At the r²SCAN level, cesium hexafluorogermanate (Cs2GeF6) (space group Fm-3m, No. 225) shows a net moment of 0.00 μB per formula unit.
According to r²SCAN, Pu2Ga (space group P63/mmc, No. 194) has a net moment of 0.00 μB per formula unit.
According to r²SCAN+rVV10, RbMoO3 (space group Pm-3m, No. 221) has a net moment of 0.00 μB per formula unit.
At the r²SCAN+rVV10 level, Tl3InCl4 (space group Im-3m, No. 229) shows a net moment of 0.00 μB per formula unit.
At the AM05+SOC level, NbRuCoAl (space group F-43m) (remark: other calculations of this phase find no net moment) shows a net moment of 0.95 μB per formula unit.
At the r²SCAN level, potassium lanthanum sulfide (KLaS2) (space group R-3m, No. 166) shows a net moment of 0.00 μB per formula unit.
According to r²SCAN, Ca2In (space group P63/mmc, No. 194) has a net moment of 0.00 μB per formula unit.
At the HSE06 level, LaCoSb2 (space group P4/nmm, No. 129) (remark: other calculations of this phase find no net moment) shows a net moment of 2.06 μB per formula unit.